compound, space group, functional, remark, net moment [μB/atom]
gold gallium selenide AuGaSe2, Cc, r2SCAN+rVV10, -, 0.0
ScVCrB6, Pmma, DFT-PBE, -, 0.0
CaMg2Ni9, R-3m, DFT-r2SCAN, -, 0.3
silver tungsten oxide Ag2WO4, Fd-3m, DFT-PBEsol, -, 0.0
BaCo2P2, I4/mmm, r2SCAN+rVV10, the magnetic order is undecided, 0.2
diaoyudaoite (Al11NaO17), -, DFT-HSE06, -, 0.0
intermetallic RaCa2Bi2, Pnma, r2SCAN+rVV10, -, 0.0
ClH5O2Si2, P21, r2SCAN+rVV10, -, 0.0
KLi2CuMo2O8, P-3, DFT-r2SCAN, -, 0.0
niobium titanium vanadium oxide Nb2TiVO8, Cm, DFT-HSE06, -, 0.2
Bi2ClF3O, C2/m, DFT-r2SCAN, -, 0.0
I2Li12Te5, R-3m, r2SCAN+rVV10, -, 0.0
sodium beryllium phosphide NaBeP, P63/mmc, r2SCAN+rVV10, -, 0.0
As2Hf3Ni3Sb2, I213, DFT-r2SCAN, -, 0.0
O2Si, C2/m, DFT-r2SCAN, -, 0.0
AgCdAl8, P4mm, DFT-r2SCAN, -, 0.0
CO6Pb2Se, R3m, r2SCAN+rVV10, -, 0.0
Ag2MnO6Te, R-3, DFT-PBE, -, 0.3
intermetallic Mg2Pt3ZnSn3, I-4m2, r2SCAN+rVV10, -, 0.0
As2CrO7, P21, r2SCAN+U, -, 0.2
F3Mn2O, C2/m, r2SCAN+rVV10, -, 0.0
TlLu2SCl5, P-1, DFT-PBE, -, 0.0
UB2N, R-3m, DFT-r2SCAN, -, 0.0
magnesium niobium oxide MgNb2O6, R3, r2SCAN+rVV10, -, 0.0
thallium iron fluoride Tl3FeF6, P21/c, r2SCAN+rVV10, -, 0.0
FeOCl-type BrNZr, -, DFT-HSE06, -, 0.0
manganese iron oxide Mn3Fe2O8, C2/m, r2SCAN+U, -, 0.0
F6GePd, R-3, DFT-r2SCAN, -, 0.0
cesium copper phosphide Cs2CuP, Cmcm, DFT-r2SCAN, -, 0.0
Li5NS, P63/mmc, r2SCAN+rVV10, -, 0.0
lanthanum platinum aluminum silicide LaPtAl4Si2, P4/mmm, DFT-PBE, -, 0.0
gadolinium platinum silicide GdPtSi2, Immm, DFT-r2SCAN, -, 0.0